Simulation summary

Formula  Space group  Method  Remark  Energy of mixing from In4N2PAs and Al4N2PAs in the Pmm2 structure [meV/atom]
Al2In2N2PAs  Pmm2, no. 25  LDA  doubtful: it includes the strain energy of another functional's geometry  6.550